Task: estimate the r²SCAN with spin–orbit coupling result for conduction electrons in triclinic Pb2VO2F5 (space group P-1) (remark: The electrons are so heavy that they may hop rather than move in bands, which the calculation assumes).
Answer: peak relaxation-time-normalized power factor at 300 K 7.0 ×10¹⁰ W/(m K² s), peak relaxation-time-normalized power factor at 600 K 7.1 ×10¹⁰ W/(m K² s) and peak relaxation-time-normalized power factor at 900 K 6.3 ×10¹⁰ W/(m K² s)

Task: estimate the r²SCAN with spin–orbit coupling result for holes in C12H12F4O8Zn (space group P-1) (remark: The holes are so heavy that they may hop rather than move in bands, which the calculation assumes).
Answer: peak relaxation-time-normalized power factor at 300 K 1.4 ×10¹⁰ W/(m K² s), peak relaxation-time-normalized power factor at 600 K 1.1 ×10¹⁰ W/(m K² s) and peak relaxation-time-normalized power factor at 900 K 2.1 ×10¹⁰ W/(m K² s)

Q: What does r²SCAN with spin–orbit coupling give for p-type transport in chalcopyrite lithium gallium ditelluride (space group I-42d)?
A: The maximum S²σ/τ at 300 K for abs(S) ≥ 100 μV/K is 5.3 ×10¹⁰ W/(m K² s).

Task: estimate the r²SCAN with spin–orbit coupling result for p-type transport in orthorhombic CuScSb2S5 (space group Cmc2_1) (remark: The undoped crystal's own electrons and holes change the coefficient by 10 μV/K or more up to 10¹⁸ per cm³ at 900 K, and the second set's often at heavier doping and lower temperature too. Those values hang on the gap, and on giving electrons and holes the same relaxation time. r2SCAN usually makes a gap too narrow. HSE06 gives these bands a gap of 1.53 eV).
Answer: peak relaxation-time-normalized power factor at 300 K 6.9 ×10¹⁰ W/(m K² s), peak relaxation-time-normalized power factor at 600 K 14 ×10¹⁰ W/(m K² s) and peak relaxation-time-normalized power factor at 900 K 23 ×10¹⁰ W/(m K² s)

Q: What does r²SCAN with spin–orbit coupling give for electrons in GaGeAsSe (space group P3m1) (remark: The undoped crystal's own electrons and holes change the coefficient by 10 μV/K or more up to 10¹⁸ per cm³ at 900 K, and the second set's often at heavier doping and lower temperature too. Those values hang on the gap, and on giving electrons and holes the same relaxation time. r2SCAN usually makes a gap too narrow. HSE06 gives these bands a gap of 1.10 eV)?
A: The peak relaxation-time-normalized power factor at 300 K is 20 ×10¹⁰ W/(m K² s), the peak relaxation-time-normalized power factor at 600 K is 58 ×10¹⁰ W/(m K² s) and the peak relaxation-time-normalized power factor at 900 K is 98 ×10¹⁰ W/(m K² s).

Q: What does HSE06 with spin–orbit coupling give for p-type transport in monoclinic Al4(P2S6)3 (space group C2)?
A: The peak relaxation-time-normalized power factor at 300 K is 14 ×10¹⁰ W/(m K² s), the peak relaxation-time-normalized power factor at 600 K is 25 ×10¹⁰ W/(m K² s) and the peak relaxation-time-normalized power factor at 900 K is 28 ×10¹⁰ W/(m K² s).

Q: What does r²SCAN with spin–orbit coupling give for p-type transport in orthorhombic BaGe6N8 (space group Imm2)?
A: The peak relaxation-time-normalized power factor at 300 K is 21 ×10¹⁰ W/(m K² s), the peak relaxation-time-normalized power factor at 600 K is 29 ×10¹⁰ W/(m K² s) and the peak relaxation-time-normalized power factor at 900 K is 31 ×10¹⁰ W/(m K² s).

Q: What does r²SCAN with spin–orbit coupling give for p-type transport in monoclinic ZnAl2Se2S2 (space group C2)?
A: The peak relaxation-time-normalized power factor at 300 K is 22 ×10¹⁰ W/(m K² s), the peak relaxation-time-normalized power factor at 600 K is 39 ×10¹⁰ W/(m K² s) and the peak relaxation-time-normalized power factor at 900 K is 48 ×10¹⁰ W/(m K² s).

Q: What does r²SCAN with spin–orbit coupling give for holes in Ca2ZrTiO6 (space group P21/c)?
A: The peak relaxation-time-normalized power factor at 300 K is 19 ×10¹⁰ W/(m K² s), the peak relaxation-time-normalized power factor at 600 K is 29 ×10¹⁰ W/(m K² s) and the peak relaxation-time-normalized power factor at 900 K is 33 ×10¹⁰ W/(m K² s).

Q: What does HSE06 with spin–orbit coupling give for conduction electrons in monoclinic LaV3O9 (space group P2_1/m)?
A: The peak relaxation-time-normalized power factor at 300 K is 15 ×10¹⁰ W/(m K² s), the peak relaxation-time-normalized power factor at 600 K is 21 ×10¹⁰ W/(m K² s) and the peak relaxation-time-normalized power factor at 900 K is 21 ×10¹⁰ W/(m K² s).

Q: What does HSE06 with spin–orbit coupling give for conduction electrons in tetragonal Li8N2Se (space group I4_1md)?
A: The peak relaxation-time-normalized power factor at 300 K is 8.5 ×10¹⁰ W/(m K² s), the peak relaxation-time-normalized power factor at 600 K is 24 ×10¹⁰ W/(m K² s) and the peak relaxation-time-normalized power factor at 900 K is 34 ×10¹⁰ W/(m K² s).

Task: estimate the HSE06 with spin–orbit coupling result for electrons in Ba2LaNbO6 (space group C2/m).
Answer: peak relaxation-time-normalized power factor at 300 K 17 ×10¹⁰ W/(m K² s), peak relaxation-time-normalized power factor at 600 K 50 ×10¹⁰ W/(m K² s) and peak relaxation-time-normalized power factor at 900 K 80 ×10¹⁰ W/(m K² s)

Q: What does HSE06 with spin–orbit coupling give for conduction electrons in trigonal BaSr2Bi2 (space group P-3m1)?
A: The maximum S²σ/τ at 300 K for abs(S) ≥ 100 μV/K is 8.8 ×10¹⁰ W/(m K² s).

Q: What does DFT-HSE06 give for electrons in PrAlO3 (space group Pm-3m)?
A: The peak relaxation-time-normalized power factor at 300 K is 5.3 ×10¹⁰ W/(m K² s), the peak relaxation-time-normalized power factor at 600 K is 15 ×10¹⁰ W/(m K² s) and the peak relaxation-time-normalized power factor at 900 K is 27 ×10¹⁰ W/(m K² s).

Task: estimate the HSE06 with spin–orbit coupling result for p-type transport in orthorhombic LaZr2F11 (space group Ibam) (remark: The holes are so heavy that they may hop rather than move in bands, which the calculation assumes).
Answer: peak relaxation-time-normalized power factor at 300 K 5.5 ×10¹⁰ W/(m K² s), peak relaxation-time-normalized power factor at 600 K 6.7 ×10¹⁰ W/(m K² s) and peak relaxation-time-normalized power factor at 900 K 6.9 ×10¹⁰ W/(m K² s)

Q: What does r²SCAN with spin–orbit coupling give for holes in PrBr3 (space group P63/m)?
A: The peak relaxation-time-normalized power factor at 300 K is 9.2 ×10¹⁰ W/(m K² s), the peak relaxation-time-normalized power factor at 600 K is 19 ×10¹⁰ W/(m K² s) and the peak relaxation-time-normalized power factor at 900 K is 24 ×10¹⁰ W/(m K² s).

Q: What does DFT-HSE06 give for p-type transport in hexagonal LiPrGe (space group P-62m)?
A: The peak relaxation-time-normalized power factor at 300 K is 17 ×10¹⁰ W/(m K² s), the peak relaxation-time-normalized power factor at 600 K is 39 ×10¹⁰ W/(m K² s) and the peak relaxation-time-normalized power factor at 900 K is 56 ×10¹⁰ W/(m K² s).

Task: estimate the HSE06 with spin–orbit coupling result for electrons in C6H5NO7PbS (space group P-1) (remark: The electrons are so heavy that they may hop rather than move in bands, which the calculation assumes).
Answer: peak relaxation-time-normalized power factor at 300 K 4.7 ×10¹⁰ W/(m K² s), peak relaxation-time-normalized power factor at 600 K 4.7 ×10¹⁰ W/(m K² s) and peak relaxation-time-normalized power factor at 900 K 4.6 ×10¹⁰ W/(m K² s)

Task: estimate the HSE06 with spin–orbit coupling result for conduction electrons in monoclinic SnHPO3 (stannous phosphite) (space group Cc).
Answer: peak relaxation-time-normalized power factor at 300 K 17 ×10¹⁰ W/(m K² s), peak relaxation-time-normalized power factor at 600 K 38 ×10¹⁰ W/(m K² s) and peak relaxation-time-normalized power factor at 900 K 54 ×10¹⁰ W/(m K² s)

Task: estimate the r²SCAN with spin–orbit coupling result for p-type transport in zinc gallium oxide spinel.
Answer: peak relaxation-time-normalized power factor at 300 K 54 ×10¹⁰ W/(m K² s), peak relaxation-time-normalized power factor at 600 K 67 ×10¹⁰ W/(m K² s) and peak relaxation-time-normalized power factor at 900 K 74 ×10¹⁰ W/(m K² s)

Q: What does HSE06 with spin–orbit coupling give for conduction electrons in rhombohedral MgTe (magnesium telluride) (space group R3m)?
A: The maximum S²σ/τ at 300 K for abs(S) ≥ 100 μV/K is 1.7 ×10¹⁰ W/(m K² s).

Q: What does r²SCAN with spin–orbit coupling give for p-type transport in monoclinic AgInGa4Te8 (space group C2) (remark: The undoped crystal's own electrons and holes change the coefficient by 10 μV/K or more up to 10¹⁸ per cm³ at 600 K and up to 10¹⁹ at 900 K, and the second set's often at heavier doping and lower temperature too. Those values, of which some even have their sign reversed, hang on the gap, and on giving electrons and holes the same relaxation time. r2SCAN usually makes a gap too narrow. HSE06 gives these bands a gap of 0.75 eV)?
A: The maximum S²σ/τ at 300 K for abs(S) ≥ 100 μV/K is 6.5 ×10¹⁰ W/(m K² s).

Task: estimate the HSE06 with spin–orbit coupling result for conduction electrons in triclinic SeS (selenium monosulfide) (space group P1).
Answer: peak relaxation-time-normalized power factor at 300 K 13 ×10¹⁰ W/(m K² s), peak relaxation-time-normalized power factor at 600 K 39 ×10¹⁰ W/(m K² s) and peak relaxation-time-normalized power factor at 900 K 61 ×10¹⁰ W/(m K² s)

Task: estimate the r²SCAN with spin–orbit coupling result for conduction electrons in tetragonal MgCuAs (space group P4/nmm) (remark: The undoped crystal's own electrons and holes change the coefficient by 10 μV/K or more up to 10¹⁹ per cm³ at 300 K, up to 10²⁰ at 600 K and up to 10²⁰ at 900 K, and the second set's often at heavier doping and lower temperature too. Those values, of which some even have their sign reversed, hang on the gap, and on giving electrons and holes the same relaxation time. r2SCAN usually makes a gap too narrow. HSE06 gives these bands a gap of 0.16 eV).
Answer: maximum S²σ/τ at 600 K for abs(S) ≥ 100 μV/K 25 ×10¹⁰ W/(m K² s)